DFT results

Formula; Symmetry; Functional; Result
Rh; -; DFT (PBE); "conventional cell volume 56.56 Å³; number of atoms in the cell 4"
Cs2HfCl3I3; R3m, no. 160; DFT (PBE); "unit cell volume (hexagonal axes, Z = 3) 1163 Å³; volume per atom 43.07 Å³"